Simulation summary

When TiFe7 (#229) is calculated with DFT (r2SCAN), the heat of formation is -0.06 eV atom⁻¹. When Rb2PtI2Br4 (I4/mmm) is calculated with r2SCAN+rVV10, the Rb 4p electron count per atom (filled states) is 6.0, the occupied Rb 4p band centre relative to the VBM is -9.82 eV, the Pt 5d electron count per atom (filled states) is 8.4, the occupied Pt 5d band centre relative to the VBM is -3.63 eV, the I 5p electron count per atom (filled states) is 5.3 and the occupied I 5p band centre relative to the VBM is -1.44 eV. We ran DFT (r2SCAN) on Ac3Pt8In (R3m) and found that its volume is 20.6 A^3/atom. We ran DFT (r2SCAN) on Y3ZrZn2 (#123) and found that its Y 4d electron count per atom (filled states) is 2.4, its occupied Y 4d band center relative to the Fermi level is -1.47 eV, its Zr 4d electron count per atom (filled states) is 3.1, its occupied Zr 4d band center relative to the Fermi level is -0.90 eV, its Zn 3d electron count per atom (filled states) is 9.9 and its occupied Zn 3d band center relative to the Fermi level is -7.21 eV. We ran hybrid DFT (HSE06) on the (20-1) surface of AgCuIn2Te2Se2 (#5) (top layer CuInTe2, then Se, from the bulk band edges) and found that its surface EA is 4.71 eV. We ran DFT (r2SCAN) on In8Ga3Bi2 (#12) and found that its volume is 26.3 A^3/atom. When the (122) surface of lead(II) zirconate (#38) is calculated with DFT (r2SCAN), the surface formation energy is 1.09 J m-2. We ran DFT (r2SCAN) on SrHoNiH5 (#11) and found that its volume is 10.9 A^3/atom. We ran r2SCAN+rVV10 on ordered Hf0.5Zr0.5S3 (#6) and found that its bulk/shear modulus ratio is 1.62, its speed of longitudinal sound waves is 4.16 km/s, its sound velocity v_T (shear mode) is 2.42 km/s, its average speed of sound is 2.69 km/s, its T_Debye is 291 K and its κ_min is 0.66 W m-1 K-1. When Sc6SbTe2 (#62) is calculated with DFT (r2SCAN), the average Bader volume of Sc is 16.5 Å³, the average Bader volume of Sb is 38.6 Å³ and the average Bader volume of Te is 37.4 Å³. When Au3Cu2 (#164) is calculated with DFT (PBEsol), the volume is 16.0 A^3/atom. We ran DFT (PBEsol) on ordered Hf0.5Zr0.5WGe (#107) and found that its volume is 17.3 A^3/atom. When the (010) surface of Ni5Pt (C2/m) (ending in 2 Ni over NiPt) is calculated with DFT (r2SCAN), the mean in-plane tensile surface stress is 0.5 N/m. When C8H6N2O (P21/c) is calculated with hybrid DFT (HSE06), the calculated direct band gap is 4.24 eV and the bandgap calculated with spin–orbit coupling (SOC) is 3.98 eV. We ran DFT (r2SCAN) on BaCa(CO3)2 (P21/m) (at 300 K) and found that its lattice thermal conductivity along the a axis within a single 100 nm grain is 1.2 W m-1 K-1 and its intragrain lattice thermal conductivity along c for a grain size of 100 nm is 0.92 W m-1 K-1. When CaSe3 (#41) is calculated with hybrid DFT (HSE06), the calculated min. direct gap is 0.968 eV.